Computed values

rutile GeO₂, defect pair of an As substitutional on Ge and a Sb substitutional on Ge
functional: DFT (r2SCAN)
lowest calculated energy vs. the NN pair (charge +2, separation 4.41 Å): -0.10 eV

Sr₂BiSbO₆ in P2₁/c
functional: DFT (r2SCAN)
heat of formation: -2.24 eV/atom